Calculated properties

We ran r²SCAN+rVV10 on monoclinic Bi$_2$MnSe$_4$ (No. 12) (evaluated at temperature T = 300 K) and found that its median group speed of heat-carrying modes in the direction of best heat conduction is 1.1 km/s and its median lifetime of heat-carrying phonons along the direction of highest thermal conductivity is 6.9 ps. We ran r²SCAN on Zr8Fe2Rh (C2/m) and found that its V$_{zz}$ at the Fe nucleus is 7.03 ×10²¹ V/m², its EFG asymmetry parameter η at the Fe site is 0.17, its V$_{zz}$ at the Rh nucleus is 2.47 ×10²¹ V/m² and its EFG asymmetry parameter η at the Rh site is 0.81.